Calculations on Ba2(O2)F2 (C2/m) with RPA on RPBE's orbitals, for r²SCAN's lowest face yield a surface energy by the RPA of 0.40 J/m².